DFT results

formula; space group; method; remark; enthalpy of mixing ΔH_mix with respect to pure Fm-3m palladium and Fm-3m ruthenium [meV/atom]
RuPd; P4/mmm; PBE; doubtful: the cell and its end members may not have kept one structure; 207.5